TmPdGe (Imm2) | r²SCAN | unit cell volume (36 atoms) 673.2 Å³
NiAgSe3 (C2/m) | MACE-MPA-0 (machine-learned potential) | unit cell volume (20 atoms) 409.7 Å³